According to r2SCAN, S substituting for Te in Sr4BiTe3 (space group Pm-3m) (1 in 12) has a density of states within about 0.4 eV of the Fermi energy of 0.496 states/eV per atom.